Simulation summary

crystal, space group, method, result
2H-VS₂, "P6₃/mmc, No. 194", HSE06+D3(BJ), volume per atom 16.3 Å^3/atom
PdTe (palladium telluride), "R3̄m, No. 166", r²SCAN+rVV10, density of states at the Fermi level 0.49 per eV per atom